We ran HSE06 on N on O's site next to P on Si's site in ZrSiO4 [I41/amd] and found that its metastable acceptor ionization energy (0/-) is 6.19 eV, its metastable (0/-) acceptor level below the conduction band is 0.26 eV, its metastable (-/2-) double acceptor level above the valence band is 5.84 eV and its metastable (-/2-) double acceptor level below the conduction band is 0.62 eV. When Co substituting for Ti in ordered Zr0.5Ti0.5Te2 [P2/m] (on 1 of 4 sublattice sites) is calculated with rVV10, the substitution energy is 2.31 eV. We ran r2SCAN on lanthanum orthovanadate [P4/nbm] (at T = 600 K) and found that its a-axis lattice thermal conductivity is 3.3 W/(m·K), its κ_L along b is 3.3 W/(m·K) and its c-axis phonon thermal conductivity k_ph is 3.5 W/(m·K). When SrCa2TeO6 [P21/c] is calculated with r2SCAN, the electron effective mass along b is 0.51 m0, the electron m* (∥ a) is 0.52 m0 and the conduction-band effective mass normal to the (001) plane is 0.57 m0. When MoV2S6 [R-3] (uniaxial strain ∥ [11-20]: +0.8%) is calculated with HSE06, the calculated E_g is 0.00 eV. When MgAl2Se4 [R-3m] is calculated with r²SCAN+rVV10, the magnetic moment per atom is 0.00 Bohr magnetons per atom. We ran r²SCAN shifted to the HSE06 gap on MgScInS4 [Imma] and found that its calculated absorption edge offset above E_g is 0.09 eV, its direct-transition absorption onset at α = 10 × 10⁴ cm⁻¹ is 3.53 eV, its direct contribution to the absorption coefficient at 589 nm is 1.7 per μm and its ideal solar cell efficiency for a 0.5 μm thick absorber with direct absorption only is 22.0 %. We ran r2SCAN on MnCoB [Pmma] and found that its avg. Bader charge (Mn) is 0.79 e, its avg. Bader charge (Co) is -0.11 e and its avg. Bader charge (B) is -0.67 e.